Computed values

formula & space group & system & theory & remark & result \\
\hline
Ba3Fe3O8 & Amm2, #38 & - & r2SCAN+U & - & calculated energy gap E_g in the insulating spin channel 1.45 eV \\
YScPt2 & P4/mmm, #123 & - & r2SCAN meta-GGA & - & small-sphere absorption in water over the 400–700 nm range 31 μm²/μm³; small-sphere absorption in water over the 700–1350 nm range 6.7 μm²/μm³ \\
Y4Ni3Pd & Pmm2 & - & r2SCAN meta-GGA & - & CIELAB lightness 79; redness (a*) -1; b* value 2; CIE 1976 a,b chroma 2 \\
Ta2RuAu & P4/mmm, #123 & - & r2SCAN meta-GGA & - & net magnetization 0.00 μ_B/atom \\
amorphous HfSiO4 & - & Ca on Hf's site & HSE06 hybrid DFT & this method failed its lab check; a learned potential made the glass & SD of the (0/-1) level above E_V over sites 0.29 eV; SD of the (-1/-2) level above E_V over sites 0.41 eV; SD of the (0/-2) level above E_V over sites 0.33 eV \\
SrCu2Ga3 & P6/mmm, #191 & - & r2SCAN+rVV10 & - & electronic density of states near the Fermi level (within about 0.2 eV) 0.268 states/eV per atom \\
Ba4HfTi3O12 & I4mm, #107 & free holes & r2SCAN+SOC & - & thermoelectric power at 600 K and a carrier density of 1e+18 cm⁻³ 735 μV/K; thermoelectric power at 600 K and a carrier density of 1e+19 cm⁻³ 537 μV/K; thermoelectric power at 600 K and a carrier density of 1e+20 cm⁻³ 341 μV/K; thermoelectric power at 600 K and a carrier density of 1e+21 cm⁻³ 160 μV/K \\
MnCo5Ga2 & I4/mmm, #139 & - & r2SCAN meta-GGA & - & electron occupation of the 3d subshell per manganese atom 5.7; occupied Mn 3d band center relative to the Fermi level -2.36 eV; electron occupation of the 3d subshell per cobalt atom 7.8; occupied Co 3d band center relative to the Fermi level -2.44 eV; electron occupation of the 4s subshell per gallium atom 1.1; occupied Ga 4s band center relative to the Fermi level -7.65 eV \\